PBE run on La2Au2In (space group #127) finished: total spin moment per formula unit = 0.00 μB